{"compound": "ZrFe₆Ge₄Si₂", "space_group": "P6/mmm, no. 191", "method": "PBEsol+DMFT", "γel [mJ/(mol K²)]": 167.7}
{"compound": "Na3MoO4", "space_group": "Pmn21", "method": "harmonic phonons (r2SCAN+U, with PBEsol+U's Born charges)", "first phononic bandgap edge ratio f_upper/f_lower from r2SCAN+U (1 when there is no gap)": 1.04, "phonon zero-point energy EZP from r2SCAN with a Hubbard U correction [meV per atom]": 56.7, "vibrational entropy at 298 K (r2SCAN+U) [J/(mol K)]": 193.6, "r2SCAN+U harmonic constant-volume heat capacity at 298 K [J/(mol K)]": 162.4}
{"compound": "Sc5Ir6In", "space_group": "Immm", "method": "DFT (r2SCAN)", "E_hull [meV per atom]": 0.0, "cohesion energy [eV/atom]": 6.43, "DOS at the Fermi level [per eV per atom]": 0.11, "unenhanced Sommerfeld coefficient γ [mJ/(mol K²)]": 3.0, "mass per unit volume [g/cc]": 12.49, "formation energy E_f calculated with spin–orbit coupling (SOC) [eV/atom]": -0.973}
{"compound": "VWCrMn", "space_group": "F-43m, no. 216", "method": "DFT (r2SCAN)", "E_hull [meV per atom]": 137, "cohesion energy [eV/atom]": 4.81, "DOS at the Fermi level [per eV per atom]": 0.36, "unenhanced Sommerfeld coefficient γ [mJ/(mol K²)]": 3.36, "mass per unit volume [g/cc]": 10.98, "formation energy E_f calculated with spin–orbit coupling (SOC) [eV/atom]": 0.029}
{"compound": "Zn2In3Ga9", "space_group": "Immm", "method": "DFT (r2SCAN)", "E_hull [meV per atom]": 75, "cohesion energy [eV/atom]": 2.48, "DOS at the Fermi level [per eV per atom]": 0.32, "unenhanced Sommerfeld coefficient γ [mJ/(mol K²)]": 10.6, "mass per unit volume [g/cc]": 6.74}
{"compound": "CrIr₃", "space_group": "P6₃/mmc, no. 194", "system": "ε = +2.25% along [0001], all other strain components zero", "method": "PBEsol+DMFT", "γel [mJ/(mol K²)]": 12.092}
{"compound": "LaNiIn₂Si", "space_group": "Imm2, no. 44", "method": "PBEsol+DMFT", "γel [mJ/(mol K²)]": 3.405}
{"compound": "Sc₃CoCu₂", "space_group": "Cmmm, no. 65", "method": "PBEsol+DMFT", "γel [mJ/(mol K²)]": 12.960}
{"compound": "Mg4CrRh5", "space_group": "P4/mmm", "method": "DFT (r2SCAN)", "E_hull [meV per atom]": 17, "cohesion energy [eV/atom]": 4.16, "DOS at the Fermi level [per eV per atom]": 0.54, "unenhanced Sommerfeld coefficient γ [mJ/(mol K²)]": 12.6, "mass per unit volume [g/cc]": 7.60}
{"compound": "MnGaIrO₆", "space_group": "C2/c, no. 15", "method": "r2SCAN+U", "Cv (T = 50 K) [J/(mol K)]": 18.0, "Cv (T = 100 K) [J/(mol K)]": 56.7, "Cv (T = 200 K) [J/(mol K)]": 126.0, "Cv (T = 298 K) [J/(mol K)]": 165.6, "Cv (T = 600 K) [J/(mol K)]": 206.1, "Cv (T = 1000 K) [J/(mol K)]": 217.8}
{"compound": "VPd₃", "space_group": "P6₃/mmc, no. 194", "system": "(0001) biaxial strain, ε = +1.5%", "method": "PBEsol+DMFT", "γel [mJ/(mol K²)]": 32.772}
{"compound": "amorphous Al–Si–O (29.9 at.% Al, 8.4 at.% Si and 61.7 at.% O)", "method": "r2SCAN+rVV10", "remark": "a learned potential made the glass", "phonon entropy Sph (T = 300 K) [k_B per atom]": 1.58, "vibrational zero-point energy [meV per atom]": 94.6}
{"compound": "AgCoInF₆", "space_group": "P-31c, no. 163", "method": "r2SCAN+U", "vibrational entropy S_vib at T = 50 K [J/(mol K)]": 35.1, "vibrational entropy S_vib at T = 100 K [J/(mol K)]": 90.0, "vibrational entropy S_vib at T = 200 K [J/(mol K)]": 187.2, "vibrational entropy S_vib at T = 298 K [J/(mol K)]": 261.0, "vibrational entropy S_vib at T = 600 K [J/(mol K)]": 406.8, "vibrational entropy S_vib at T = 1000 K [J/(mol K)]": 518.4}
{"compound": "Sc₃Hf₂TaCo₆", "space_group": "Cmmm, no. 65", "system": "in the Sc₃Hf₂TaIr₆ lattice", "method": "PBEsol+DMFT", "γel [mJ/(mol K²)]": 48.43}
{"compound": "Ag₂BeSnTe₄", "space_group": "I-42m, no. 121", "method": "r2SCAN+rVV10", "Cv (T = 50 K) [J/(mol K)]": 93.6, "Cv (T = 100 K) [J/(mol K)]": 145.6, "Cv (T = 200 K) [J/(mol K)]": 178.4, "Cv (T = 298 K) [J/(mol K)]": 188.8, "Cv (T = 600 K) [J/(mol K)]": 196.8, "Cv (T = 1000 K) [J/(mol K)]": 198.4}
{"compound": "Pd₄Au₃Bi", "space_group": "I4/mmm, no. 139", "method": "DFT (r2SCAN)", "E_hull [meV per atom]": 15, "cohesion energy [eV/atom]": 3.78, "DOS at the Fermi level [per eV per atom]": 0.38, "unenhanced Sommerfeld coefficient γ [mJ/(mol K²)]": 7.12, "mass per unit volume [g/cc]": 14.82, "formation energy E_f calculated with spin–orbit coupling (SOC) [eV/atom]": -0.128}
{"compound": "FeAlSi", "space_group": "Fdd2, no. 43", "method": "r2SCAN, harmonic", "edge wavenumber ratio ν_high/ν_low for the first gap in the r2SCAN lattice vibration spectrum (1 in the absence of a gap)": 1, "zero-point energy (r2SCAN) [meV per atom]": 52.2, "vib. entropy (298 K, r2SCAN) [J/(mol K)]": 63.9}
{"compound": "Li₇V₂O₆F₃", "space_group": "C2/m, no. 12", "method": "r2SCAN+U, quasi-harmonic to first order, at constant pressure, with the electrons' part, if any", "heat capacity at constant pressure at 300 K (r2SCAN+U) [J/(mol K)]": 360}
{"compound": "RuSeF", "space_group": "P3m1, no. 156", "method": "PBEsol+DMFT", "γel [mJ/(mol K²)]": 9.078}
{"compound": "Ca₄NiZn₃", "space_group": "Pmm2, no. 25", "method": "DFT (r2SCAN)", "E_hull [meV per atom]": 17, "cohesion energy [eV/atom]": 2.38, "DOS at the Fermi level [per eV per atom]": 0.67, "unenhanced Sommerfeld coefficient γ [mJ/(mol K²)]": 12.64, "mass per unit volume [g/cc]": 3.45}
{"compound": "LaGd₂Mg₃Pd₂Au", "space_group": "Amm2, no. 38", "method": "DFT (r2SCAN)", "E_hull [meV per atom]": 5, "cohesion energy [eV/atom]": 3.85, "DOS at the Fermi level [per eV per atom]": 0.69, "unenhanced Sommerfeld coefficient γ [mJ/(mol K²)]": 14.67, "mass per unit volume [g/cc]": 7.51, "formation energy E_f calculated with spin–orbit coupling (SOC) [eV/atom]": -0.670}
{"compound": "TaRu₅", "space_group": "P-62m, no. 189", "method": "PBEsol+DMFT", "γel [mJ/(mol K²)]": 18.414}
{"compound": "La₂MoO₆", "space_group": "P-3, no. 147", "method": "r2SCAN, quasi-harmonic to first order, at constant pressure, with the electrons' part, if any", "CP (r²SCAN, T = 300 K) [J/(mol K)]": 183.6}
{"compound": "ScIrCoIn (1 1 0)", "space_group": "F-43m, no. 216", "system": "thickness t = 8.9 Å", "method": "PBEsol+DMFT", "γel [mJ/(mol K²)]": 14.012}